| Crystal | Symmetry | Method | Result |
|---|---|---|---|
| MoOs2B | P-6m2 | r2SCAN | volume of the conventional unit cell 50.28 Å³; number of formula units Z 1; volume per atom 12.57 Å³ |
| tetragonal LaCoGe₃ | #107 | r²SCAN+D3 | volume of the conventional unit cell (10 atoms) 182.7 Å³ |